Calculated properties

Within DFT (r2SCAN), rhombohedral Y8GeSe3S3 (R-3m) is found to have a C11 of 141 GPa, a C12 of 42.6 GPa, a C13 of 53.1 GPa, a C33 of 123 GPa, a C44 of 57.5 GPa and a C14 of -15.9 GPa. monoclinic CaPtSi (P2_1/c) was studied in DFT (r2SCAN), where its C46 equals -1.8 GPa. Within r2SCAN+rVV10, C22H12N6NiS4 (P-1) is found to have a C44 of 11.1 GPa, a C55 of 12.0 GPa, a C66 of 9.6 GPa, a C14 of 7.6 GPa, a C15 of 4.2 GPa and a C16 of -4.2 GPa. triclinic SrSiO3 (strontium metasilicate) (P-1) was studied in DFT (r2SCAN), where its C24 equals 0.8 GPa, its C25 equals 2.7 GPa, its C26 equals -10.3 GPa, its C34 equals -9.4 GPa, its C35 equals 11.6 GPa and its C36 equals -0.7 GPa. Within r2SCAN+rVV10, trigonal ordered Hg0.5Cd0.5S (P3m1) is found to have a C11 of 82.9 GPa, a C12 of 55.6 GPa, a C13 of 47.5 GPa, a C33 of 93.1 GPa, a C44 of 12.2 GPa and a C14 of 0.0 GPa. Within DFT (r2SCAN), MgIr2O6 (P321) is found to have a C11 of 381 GPa, a C12 of 164 GPa, a C13 of 181 GPa, a C33 of 272 GPa, a C44 of 171 GPa and a C14 of 3.0 GPa. Within DFT (r2SCAN), monoclinic Sc4AsTeSe2 (P2/m) is found to have a C46 of 20.7 GPa. Within DFT (r2SCAN), orthorhombic Mg3AuZn2 (Cmmm) is found to have a C44 of 58.8 GPa, a C55 of 58.8 GPa and a C66 of 9.1 GPa. Within r2SCAN+rVV10, monoclinic Ca5GeSe6 (C2/m) is found to have a C46 of 13.1 GPa. monoclinic SbAsSe3 (P2_1/m) was studied in r2SCAN+rVV10, where its C46 equals -5.4 GPa. Within DFT (r2SCAN), monoclinic Zr3Ni2Rh2As4 (Pm) is found to have a C11 of 212 GPa, a C12 of 107 GPa, a C13 of 122 GPa, a C22 of 217 GPa, a C23 of 133 GPa and a C33 of 217 GPa. tetragonal Ca2In8Ga (P4/mmm) was studied in DFT (r2SCAN), where its C11 equals 60.0 GPa, its C12 equals 27.5 GPa, its C13 equals 39.7 GPa, its C33 equals 51.6 GPa, its C44 equals 9.3 GPa and its C66 equals 14.6 GPa.